Calculated properties

According to DFT (PBEsol), NaLiTaNbO6 (R3) has a unit-cell volume (hexagonal axes, 30 atoms) of 359.0 Å³. At the MACE-MPA-0 (machine-learned potential) level, the barium aluminum gallium oxide BaAlGa3O7 (P63) shows a cell volume (Z = 2) of 310.1 Å³.